{"compound": "MgGeN2", "space_group": "P63/mmc", "system": "on the lattice of FeGeN2", "method": "PET-OMat-S (machine-learned potential)", "minimum optical phonon frequency ω_min at the Γ point (imaginary modes negative) [1/cm]": -66.03}
{"compound": "Zr₂Fe₂Al", "space_group": "#65", "method": "r2SCAN meta-GGA", "V_zz(Al) [×10²¹ V/m²]": -2.49, "Al quadrupolar asymmetry parameter η_Q": 0.01, "magnitude of e²qQ/h at the Al site [MHz]": 8.81, "highest Al NQR frequency [MHz]": 2.64}